Calculated properties

Formula & Space group & Theory & Result \\
\hline
cubic La$_2$Y$_2$Rh$_3$ & I2$_1$3 & DFT-r2SCAN & nearest-neighbour La–Rh distance 2.76 Å; nearest-neighbour Y–Rh distance 2.89 Å \\
Pb4AsPCl2 & P2/m & r2SCAN+rVV10 & nearest-neighbour Pb–P distance 2.89 Å; nearest-neighbour Pb–As distance 2.94 Å; nearest-neighbour Pb–Cl distance 3.16 Å \\
rhombohedral La$_3$Co$_7$Pd$_2$ & R$\bar{3}$m & DFT-r2SCAN & closest Co–Co contact distance 2.50 Å; nearest-neighbour Co–Pd distance 2.64 Å; nearest-neighbour La–Pd distance 2.92 Å; nearest-neighbour La–Co distance 2.95 Å \\
YPu2I6 & C2/m & r2SCAN+rVV10 & nearest-neighbour Y–I distance 3.04 Å; nearest-neighbour Pu–I distance 3.16 Å \\
cubic Ni$_7$Al & Fm$\bar{3}$m & DFT-r2SCAN & nearest-neighbour Ni–Al distance 2.48 Å; closest Ni–Ni contact distance 2.48 Å \\
tetragonal Ag$_2$AuSnTe$_4$ & I$\bar{4}$2m & r2SCAN+rVV10 & nearest-neighbour Au–Te distance 2.70 Å; nearest-neighbour Ag–Te distance 2.74 Å; nearest-neighbour Sn–Te distance 2.80 Å \\
monoclinic SrMnGe$_2$S$_6$ & C2/c & r2SCAN+rVV10 & nearest-neighbour Ge–S distance 2.19 Å; nearest-neighbour Mn–S distance 2.35 Å; nearest-neighbour Sr–S distance 2.90 Å \\
orthorhombic Na$_3$AlP$_2$ & Ibam & DFT-r2SCAN & nearest-neighbour Al–P distance 2.41 Å; nearest-neighbour Na–P distance 2.85 Å \\
orthorhombic Sc$_6$CoPt$_5$ & Cmmm & DFT-r2SCAN & nearest-neighbour Sc–Pt distance 2.78 Å; nearest-neighbour Sc–Co distance 2.81 Å \\
tetragonal Pt$_9$AgGa$_2$ & P4/mmm & DFT-r2SCAN & nearest-neighbour Pt–Ga distance 2.71 Å; closest Pt–Pt contact distance 2.75 Å; nearest-neighbour Pt–Ag distance 2.78 Å \\
Sr2Pd3Pt & R-3m & DFT-r2SCAN & nearest-neighbour Pd–Pt distance 2.77 Å; nearest-neighbour Sr–Pd distance 3.24 Å \\
monoclinic Ag$_6$Zn$_3$In & P2$_1$/m & DFT-r2SCAN & nearest-neighbour Ag–Zn distance 2.66 Å; closest Ag–Ag contact distance 2.81 Å; nearest-neighbour Ag–In distance 2.89 Å \\
orthorhombic LaCu$_{10}$In & Pmmm & DFT-r2SCAN & closest Cu–Cu contact distance 2.44 Å; nearest-neighbour Cu–In distance 2.69 Å; nearest-neighbour La–Cu distance 2.97 Å \\
rhombohedral Cs$_2$CuU$_3$O$_{12}$ & R$\bar{3}$m & DFT-r2SCAN & nearest-neighbour Cu–O distance 1.94 Å; nearest-neighbour U–O distance 1.94 Å; nearest-neighbour Cs–O distance 3.30 Å \\
triclinic C$_9$H$_{15}$N$_3$O$_6$S & P$\bar{1}$ & r2SCAN+rVV10 & nearest-neighbour H–O distance 0.98 Å; nearest-neighbour H–N distance 1.03 Å; nearest-neighbour C–H distance 1.08 Å; nearest-neighbour C–O distance 1.24 Å; nearest-neighbour C–N distance 1.36 Å; closest C–C contact distance 1.37 Å \\
tetragonal Pd$_6$AuBi & P4/mmm & DFT-r2SCAN & closest Pd–Pd contact distance 2.79 Å; nearest-neighbour Pd–Au distance 2.82 Å; nearest-neighbour Pd–Bi distance 2.82 Å \\
orthorhombic Cr$_3$BO$_6$ & Pnma & r2SCAN+U & nearest-neighbour B–O distance 1.44 Å; nearest-neighbour Cr–O distance 1.89 Å \\
orthorhombic ordered Mo$_3$Ge$_{0.75}$Si$_{0.25}$ & Pmmm & DFT-r2SCAN & closest Mo–Mo contact distance 2.44 Å; nearest-neighbour Mo–Si distance 2.73 Å; nearest-neighbour Mo–Ge distance 2.75 Å \\
BaPdSi2 & Pmmn & DFT-r2SCAN & nearest-neighbour Pd–Si distance 2.48 Å; nearest-neighbour Ba–Si distance 3.35 Å \\
triclinic C$_{32}$H$_{36}$N$_2$O$_4$S$_2$ & P$\bar{1}$ & r2SCAN+rVV10 & nearest-neighbour C–H distance 1.08 Å; nearest-neighbour C–O distance 1.21 Å; nearest-neighbour C–N distance 1.31 Å; closest C–C contact distance 1.38 Å; nearest-neighbour C–S distance 1.73 Å \\
triclinic EuVO$_2$(SeO$_3$)$_2$ & P$\bar{1}$ & DFT-r2SCAN & nearest-neighbour V–O distance 1.63 Å; nearest-neighbour Se–O distance 1.66 Å; nearest-neighbour Eu–O distance 2.30 Å \\
monoclinic K$_3$Sr$_2$IrO$_6$ & C2/m & DFT-r2SCAN & nearest-neighbour Ir–O distance 1.96 Å; nearest-neighbour Sr–O distance 2.47 Å; nearest-neighbour K–O distance 2.65 Å \\
monoclinic CaRuAl$_{11}$ & C2/m & DFT-r2SCAN & nearest-neighbour Ru–Al distance 2.59 Å; closest Al–Al contact distance 2.62 Å; nearest-neighbour Ca–Al distance 3.23 Å \\
monoclinic Sc$_5$Hf$_2$Zr$_4$ & C2/m & DFT-r2SCAN & closest Sc–Sc contact distance 2.85 Å; nearest-neighbour Sc–Hf distance 2.98 Å; nearest-neighbour Sc–Zr distance 2.99 Å; nearest-neighbour Hf–Zr distance 3.09 Å \\
tetragonal ScMnRh$_6$ & P4/mmm & DFT-r2SCAN & closest Rh–Rh contact distance 2.66 Å; nearest-neighbour Mn–Rh distance 2.69 Å; nearest-neighbour Sc–Rh distance 2.73 Å \\
monoclinic PbCeAuTe$_3$ & P2$_1$/m & r2SCAN+rVV10 & nearest-neighbour Au–Te distance 2.78 Å; nearest-neighbour Ce–Te distance 3.18 Å; nearest-neighbour Pb–Te distance 3.22 Å \\
monoclinic Rb$_2$RuO$_2$F$_4$ & C2/m & DFT-r2SCAN & nearest-neighbour Ru–O distance 1.71 Å; nearest-neighbour Ru–F distance 1.98 Å; nearest-neighbour Rb–F distance 2.94 Å \\
tetragonal titanium(III) oxyfluoride & P4$_1$2$_1$2 & r2SCAN+U & nearest-neighbour Ti–O distance 1.84 Å; nearest-neighbour Ti–F distance 2.12 Å \\
monoclinic Co$_3$RhIr$_2$ & P2$_1$/m & DFT-r2SCAN & nearest-neighbour Co–Ir distance 2.58 Å; nearest-neighbour Co–Rh distance 2.59 Å \\
IrAsCl2 & No. 156 & r2SCAN+rVV10 & nearest-neighbour As–Cl distance 2.15 Å; nearest-neighbour Ir–As distance 2.36 Å; nearest-neighbour Ir–Cl distance 2.59 Å \\
tetragonal TiIrPdGa & I$\bar{4}$m2 & DFT-r2SCAN & nearest-neighbour Ir–Ga distance 2.70 Å; nearest-neighbour Ti–Ir distance 2.70 Å; nearest-neighbour Ti–Pd distance 2.70 Å \\
triclinic C$_7$H$_9$N$_2$NaO$_6$ & P$\bar{1}$ & r2SCAN+rVV10 & closest C–C contact distance 1.38 Å; nearest-neighbour Na–O distance 2.36 Å \\